First-principles data

Cu2CdPbS2Se2 [Fmm2] by PET-MAD-S 1.6 (machine-learned potential) => lowest zone-centre optic mode frequency (negative when imaginary) 58.12 cm^-1, mean phonon thermal conductivity κph at a temperature of 300 K 3.888 W/m·K, mean κ_lat of the monoisotopic crystal at room temperature 3.926 W/m·K
monoclinic Au5Mg [C2/m, monoclinic] by DFT (r2SCAN) => absorption cross section per unit volume of a small sphere in water from 400 to 700 nm 28 μm²/μm³, absorption cross section per unit volume of a small sphere in water from 700 to 1350 nm 1.8 μm²/μm³
Sr2Ca2As2O [I4/mmm] by r²SCAN+rVV10 => VB1–VB2 splitting 0.00 eV
orthorhombic AlMnO5Sr2 [Ima2, orthorhombic] by SCAN => max. atomic moment 3.13 μ_B, saturation magnetization 0.00 T, E(lowest non-FM order) − E(FM) -64 meV per magnetic atom
monoclinic Ge3LaPt(100) slab [P2/m, monoclinic], 8.5 Å film by HISS => density of states within about 0.2 eV of the Fermi energy 0.338 states/eV per atom
tetragonal At2Zn [P42/nmc, tetragonal] by hybrid DFT (HSE06) => calculated energy band gap 2.17 eV
double perovskite barium indium niobate, substitutional K impurity at the Ba site by r²SCAN with HSE06 band edges => E(0/-1) - E_VBM 0.61 eV, E_CBM - E(0/-1) 4.51 eV
CsTlMoBr6 [P-31c] by r²SCAN+U+rVV10 shifted to the HSE06 gap => n⊥c (λ = 589 nm) 1.98, refractive index along the c axis at 589 nm 2.20
tetragonal triiron boride [I-42m, tetragonal], -3.6% biaxial strain in the (100) plane, other dimensions held by DFT (r2SCAN) => net magnetic moment μ 1.54 μB per atom
Na2PH [I4mm] by RPA@r²SCAN => formation energy per atom -0.45 eV atom⁻¹
AgGaTe2(101) with a LuVO4(100) overlayer by r²SCAN+rVV10 => ideal work of separation 0.30 J/m², shortest nearest-neighbor distance across the interface 1.97 Å, interface dipole potential step ΔV -0.27 eV
rhombohedral AlP3 [R-3m, rhombohedral] by DFT (r2SCAN) => Fermi-level DOS projected onto Al 3p orbitals (per eV per Al atom) 0.006, Fermi-level DOS projected onto P 3p orbitals (per eV per P atom) 0.029
anatase titania [I41/amd, tetragonal], substitutional Mg impurity at the Ti site by hybrid DFT (HSE06) => E(0/-2) - E_VBM 1.11 eV, E_CBM - E(0/-2) 2.54 eV
tetragonal Ag4Ba5Mg [P4/mmm, tetragonal] by DFT (r2SCAN) => shortest Ba–Ag distance 3.52 Å, shortest Ba–Mg distance 3.77 Å
Sc2Al3Ge [R-3m] by hybrid DFT (HSE06) => lowest zone-centre optic mode frequency (negative when imaginary) 113.9 cm^-1
Y2W3Si4 [P21/c] by DFT (r2SCAN) => ωp 1.95 eV, root mean square (RMS) electron velocity on the Fermi surface 3.20 ×10⁵ m/s, ρλ 44.8 ×10⁻¹⁶ Ω m², minimum plasma energy ħω_p 1.58 eV, maximum plasma frequency 2.17 eV, resistivity–mean free path product along the best axis 37.4 ×10⁻¹⁶ Ω m²